DFT results

r2SCAN+rVV10 run on Pu3PaK3Se8 (No. 166) finished: magnetisation = 0.39 T
DFT (r2SCAN) run on YMnCoB2 (I-4m2) finished: magnetisation = 0.42 T, spin polarisation at Fermi level = -15 %
r2SCAN+U run on RbPuSn2Br8 (P-1) finished: magnetisation = 0.13 T
r2SCAN+U run on Fe5SbP6O24 (No. 1) finished: magnetisation = 0.079 T
r2SCAN+U run on NpAgTlCl6 (No. 163) finished: magnetisation = 0.12 T
DFT (r2SCAN) run on Ni9CoFe2 (No. 123) finished: magnetisation = 1.33 T, spin polarisation at Fermi level = -62 %
r2SCAN+U run on AgNiPtO4 (Imma) finished: magnetisation = 0.14 T, spin polarisation at Fermi level = 100 %
r2SCAN+rVV10 run on FeCoCs2S4 (No. 70) finished: magnetisation = 0.051 T, spin polarisation at Fermi level = 100 %
DFT (r2SCAN) run on YbKFr2F6 (No. 225) finished: magnetisation = 0.055 T
DFT (r2SCAN) run on Ta2CrCo3 (R-3m) finished: magnetisation = 0.80 T, spin polarisation at Fermi level = -22 %
DFT (r2SCAN) run on Pa2FePbO8 (No. 82) finished: magnetisation = 0.35 T, spin polarisation at Fermi level = 23 %
r2SCAN+rVV10 run on NpBi2Tl2S6 (No. 12) finished: magnetisation = 0.11 T